formula  symmetry  system  measured  theory  remark  calculated bandgap energy [eV]
cubic cadmium fluoride  -  at 12 GPa  CdF2 (Fm-3m) at ambient pressure: band gap = 8.0 eV (approximate)  GW (G₀W₀@PBE)  -  5.86
SmLiO$_2$  P2$_1$/c, monoclinic  -  -  HSE06  4f levels left out  5.20
PdTl$_2$As$_2$Se$_6$  P$\bar{3}$, trigonal  -  -  HSE06  -  0.54
Pt$_2$Ni  Fm$\bar{3}$m, cubic  -  -  PBE  -  0.00